amorphous HfSiO4/CoIn interface | r2SCAN (remark: a learned potential made the glass) | work function of the parted electrode: 4.10 eV | unrelaxed work of separation: 0.309 J/m²
amorphous Al2O3/crystalline MoW interface, with 4.5 O/nm² at the interface | r2SCAN (remark: a learned potential made the glass) | work function of the parted electrode: 5.159 eV | unrelaxed work of separation: 1.946 J/m²
amorphous Al2O3/Ni3Ru interface | r2SCAN (remark: a learned potential made the glass) | work function of the parted electrode: 4.46 eV | unrelaxed work of separation: 1.57 J/m²
amorphous HfSiO4/Ru3Nb interface | r2SCAN (remark: a learned potential made the glass) | work function of the parted electrode: 4.163 eV | unrelaxed work of separation: 1.469 J/m²
amorphous ZrO2/AlGa interface | r2SCAN (remark: a learned potential made the glass) | work function of the parted electrode: 4.143 eV | unrelaxed work of separation: 1.737 J/m²
amorphous Al2O3/Nb3Pb interface | r2SCAN (remark: a learned potential made the glass) | work function of the parted electrode: 4.19 eV | unrelaxed work of separation: 0.800 J/m²